r2SCAN and r2SCAN+rVV10 run on β-mercury diiodate finished: largest linear electro-optic coefficient = 8.53 pm/V, largest product of the cubed refractive index and the Pockels coefficient = 84.3 pm/V, highest n³r normalized by the relative permittivity in the field direction = 5.84 pm/V
r²SCAN run on Sr3GeO5 (I4cm, tetragonal) finished: largest linear electro-optic coefficient = 4.10 pm/V, largest product of the cubed refractive index and the Pockels coefficient = 25.6 pm/V, highest n³r normalized by the relative permittivity in the field direction = 0.93 pm/V
r²SCAN run on molybdic oxide (MoO3) (Pna2_1, orthorhombic) finished: largest linear electro-optic coefficient = 32.2 pm/V, largest product of the cubed refractive index and the Pockels coefficient = 549 pm/V, highest n³r normalized by the relative permittivity in the field direction = 8.20 pm/V
r2SCAN and r2SCAN+rVV10 run on K3WO(SH)S3 (Pmn21) finished: largest linear electro-optic coefficient = 1.75 pm/V, largest product of the cubed refractive index and the Pockels coefficient = 11.4 pm/V, highest n³r normalized by the relative permittivity in the field direction = 1.97 pm/V